DFT results

According to HSE, K$_3$Sc$_3$NpTe$_8$ (R-3m) has a theoretical E$_{gap}$ of 1.1 eV.
According to r²SCAN+SOC, Sn$_3$S$_4$ (C2/m) (remark: The undoped crystal's own electrons and holes change the coefficient by 10 μV/K or more up to 10¹⁸ per cm³ at 600 K and up to 10¹⁹ at 900 K, and the second set's often at heavier doping and lower temperature too. Those values, of which some even have their sign reversed, hang on the gap, and on giving electrons and holes the same relaxation time. r2SCAN usually makes a gap too narrow. HSE06 gives these bands a gap of 0.73 eV) has a Seebeck coefficient at zero doping and 300 K with 1/τ(E) ∝ DOS(E) of -448 μV K⁻¹, a Seebeck coefficient at zero doping and 600 K with 1/τ(E) ∝ DOS(E) of -301 μV K⁻¹ and a Seebeck coefficient at zero doping and 900 K with 1/τ(E) ∝ DOS(E) of -218 μV K⁻¹.
According to r²SCAN+rVV10, amorphous Ge13Sn13Si11Te63 (remark: a learned potential made the glass; this method failed its lab check; its conductivities tend to be low) has an Allen-Feldman thermal conductivity at 300 K of 0.133 W/mK and a heat diffusivity at 300 K of 0.114 mm²/s.
At the r²SCAN+rVV10 level, Na$_2$LiTlCl$_6$ (R3) shows a nearest-neighbour bond length d(Li–Cl) of 2.48 Å, a nearest-neighbour bond length d(Tl–Cl) of 2.57 Å and a nearest-neighbour bond length d(Na–Cl) of 2.73 Å.
At the HSE level, MnFeInGa (Pmmm) (remark: doubtful) shows a frequency of the highest optical mode at Γ in the computed cell of 233.5 cm^-1 and a ΔE$_{mix}$ vs. P4/mmm MnFeGa$_2$ and P4/mmm MnFeIn$_2$ of 27.83 meV per atom.
At the r²SCAN level, a CrFe$_6$Ge(101) slab (P4/mmm) (terminated by a half layer of Fe over CrGe) shows a WF of 4.3 eV.
At the r²SCAN level, Sc$_3$CSeF (P2$_1$/m) shows a bare intraband plasma frequency ħω_p of 2.53 eV, a minimum Drude plasma frequency over polarization directions of 1.38 eV, a position of the lowest plasmon resonance of 16.12 eV, a solar energy absorption of an opaque layer of 67 %, a luminous transmittance of a 10 nm thick film of 53 % and a width of the energy range where the principal components of Re ε differ in sign of 0.18 eV.
At the r²SCAN level, V$_4$Ru$_5$Pd (P4/mmm) shows a bare intraband plasma frequency ħω_p of 3.87 eV, a minimum Drude plasma frequency over polarization directions of 2.14 eV, a position of the lowest plasmon resonance of 10.68 eV, a solar energy absorption of an opaque layer of 34 %, a luminous transmittance of a 10 nm thick film of 10 % and a width of the energy range where the principal components of Re ε differ in sign of 0.00 eV.
According to HSE, CsLiHgF4 (P21/m) has a theoretical smallest valence-to-conduction band separation at the same k-point of 4.53 eV, a theoretical SOC-corrected band gap of 4.39 eV and a theoretical min. direct gap (incl. SOC) of 4.39 eV.
According to r²SCAN+rVV10, RbTh$_2$Se$_6$ (Immm) has a reflectivity for light of wavelength 450 nm of 22 %, a reflectivity for light of wavelength 550 nm of 28 %, a reflectivity for light of wavelength 633 nm of 33 % and a reflectivity for light of wavelength 650 nm of 34 %.
According to GGA-PBEsol, CaCu$_2$SiS$_4$ (I-42m) ([100] axis strained uniaxially by +0.8%) has a V/N of 19 Å3/atom.
According to r²SCAN, Ti2Ni9Cu (P4/mmm) has an interband ε$_2$ at 3 eV of 18 and an interband ε$_2$ at 5 eV of 7.0.
According to r²SCAN+SOC, RbTlGeOSeS (C2/m) has a spin-orbit-induced spin splitting in the valence band of 0.00 meV, a coefficient α of the SOC-induced valence-band spin splitting of 0.00 eV Å, a conduction-electron spin splitting of 0.00 meV and a conduction-band spin-splitting coefficient α of 0.00 eV Å.
According to r²SCAN+U+rVV10, CuBe2Cl6 (C2/c) has an E_above_hull of 47 meV per atom and a mass density of 2.49 g/cc.
At the r²SCAN with the coupling to phonons level, Sr$_2$Ag$_5$Ga$_5$ (Pmmm) shows a γ (r2SCAN, with SOC correction if any) of 16.48 mJ/(mol K²).
At the r²SCAN+rVV10 level, the (001) surface of K2S3 (Cmc21) shows an E$_{surf}$ of 0.3 J/m².